HSE06 with spin–orbit coupling predicts that the junction between GaAs1−xPx (x = 0.0625) and AlxGa1−xAs (x = 0.1875), coherently strained to (001)-oriented GaAs has a ΔE_c (Al0.1875Ga0.8125As relative to GaAs0.9375P0.0625) of 0.099 eV, a ΔE_v (GaAs0.9375P0.0625 relative to Al0.1875Ga0.8125As) of 0.081 eV, a computed energy gap of GaAs0.9375P0.0625 of 1.354 eV and a computed energy gap of Al0.1875Ga0.8125As of 1.534 eV. HSE06 with spin–orbit coupling gives the junction between In0.9375Al0.0625As0.5P0.5 and InxGa1−xAs (x = 0.25), coherently strained to (001)-oriented InP a ΔE_c (In0.25Ga0.75As relative to In0.9375Al0.0625As0.5P0.5) of -0.094 eV, a ΔE_v (In0.9375Al0.0625As0.5P0.5 relative to In0.25Ga0.75As) of -0.269 eV, a computed energy gap of In0.9375Al0.0625As0.5P0.5 of 0.972 eV and a computed energy gap of In0.25Ga0.75As of 0.609 eV. HSE06 with spin–orbit coupling predicts that the junction between AlxGa1−xP (x = 0.8125) and GaAs, coherently strained to (001)-oriented GaAs has a ΔE_c (GaAs relative to Al0.8125Ga0.1875P) of 0.239 eV, a ΔE_v (Al0.8125Ga0.1875P relative to GaAs) of -0.788 eV, a computed energy gap of Al0.8125Ga0.1875P of 1.853 eV and a computed energy gap of GaAs of 1.304 eV. HSE06 with spin–orbit coupling gives the junction between InP and ZnxMg1−xSe (x = 0.625), coherently strained to (110)-oriented InP (remark: this method failed a lab check: barrier for electrons) a ΔE_c (Zn0.625Mg0.375Se relative to InP) of 0.316 eV. HSE06 with spin–orbit coupling gives MgSe/Zn0.125Mg0.875S0.1875Se0.8125 on InP(001) a ΔE_c (Zn0.125Mg0.875S0.1875Se0.8125 relative to MgSe) of -0.106 eV, a ΔE_v (MgSe relative to Zn0.125Mg0.875S0.1875Se0.8125) of -0.057 eV, a computed energy gap of MgSe of 3.524 eV and a computed energy gap of Zn0.125Mg0.875S0.1875Se0.8125 of 3.361 eV. HSE06 with spin–orbit coupling predicts that Hg0.1875Cd0.8125Se0.875Te0.125/Al0.8125Ga0.1875Sb on GaSb(110) (remark: this method failed a lab check: barrier for electrons) has a ΔE_c (Al0.8125Ga0.1875Sb relative to Hg0.1875Cd0.8125Se0.875Te0.125) of 1.381 eV. HSE06 with spin–orbit coupling gives the junction between AlxGa1−xSb (x = 0.4375) and AlAs1−xSbx (x = 0.9375), coherently strained to (001)-oriented GaSb a ΔE_c (AlAs0.0625Sb0.9375 relative to Al0.4375Ga0.5625Sb) of 0.087 eV, a ΔE_v (Al0.4375Ga0.5625Sb relative to AlAs0.0625Sb0.9375) of 0.295 eV, a computed energy gap of Al0.4375Ga0.5625Sb of 1.120 eV and a computed energy gap of AlAs0.0625Sb0.9375 of 1.502 eV. a dielectric-dependent hybrid with spin–orbit coupling predicts that the junction between PbSnO3 and KNbO3, coherently strained to (001)-oriented PbSnO3 (remark: this method failed a lab check: barrier for electrons) has a ΔE_c (KNbO3 relative to PbSnO3) of -0.576 eV. HSE06 with spin–orbit coupling predicts that In0.3125Ga0.6875As/GaAs0.75Sb0.25 on In0.375Al0.625As(001) has a ΔE_c (GaAs0.75Sb0.25 relative to In0.3125Ga0.6875As) of 0.262 eV, a ΔE_v (In0.3125Ga0.6875As relative to GaAs0.75Sb0.25) of -0.239 eV, a computed energy gap of In0.3125Ga0.6875As of 0.719 eV and a computed energy gap of GaAs0.75Sb0.25 of 0.742 eV. HSE06 with spin–orbit coupling predicts that the junction between GaAs and InxGa1−xP (x = 0.5), coherently strained to (001)-oriented GaAs has a ΔE_c (In0.5Ga0.5P relative to GaAs) of 0.175 eV, a ΔE_v (GaAs relative to In0.5Ga0.5P) of 0.461 eV, a computed energy gap of GaAs of 1.304 eV and a computed energy gap of In0.5Ga0.5P of 1.940 eV. In the lab, the interface of Ga0.5In0.5P with GaAs shows a conduction band offset of 221 meV (Ga0.5In0.5P's edge is the higher, film, lattice-matched, from well depth fitted to low-temperature absorption spectrum, infrared intersubband absorption). In the lab, the interface of GaAs with Ga0.5In0.5P shows a valence band offset of 0.3 eV (GaAs's edge is the higher). HSE06 with spin–orbit coupling predicts that Ge/Si0.75Ge0.25 on Ge(001) has a ΔE_c (Si0.75Ge0.25 relative to Ge) of -0.575 eV, a ΔE_v (Ge relative to Si0.75Ge0.25) of 0.396 eV, a computed energy gap of Ge of 0.716 eV and a computed energy gap of Si0.75Ge0.25 of 0.537 eV. HSE06 with spin–orbit coupling gives the junction between ZnxCd1−xS (x = 0.1875) and AlxGa1−xAs (x = 0.1875), coherently strained to (110)-oriented Al0.1875Ga0.8125As (remark: this method failed a lab check: barrier for electrons) a ΔE_c (Al0.1875Ga0.8125As relative to Zn0.1875Cd0.8125S) of 0.653 eV.